Calculated properties

When Y4Zr3O12 (P-1) is calculated with Boltzmann equation in r2SCAN, the off-diagonal share of the lattice thermal conductivity at 600 K from r2SCAN Boltzmann transport is 24.02 %, the max-to-min anisotropy ratio of the phonon thermal conductivity at 600 K from r²SCAN BTE calculations is 1.31, the lowest principal lattice thermal conductivity at 600 K from the phonon Boltzmann equation with r2SCAN force constants is 3.01 W/(m·K), the mean phonon Γ/ω at 600 K (r2SCAN BTE) is 4.65 % and the average lattice thermal conductivity at 600 K (r2SCAN) is 3.44 W/(m·K).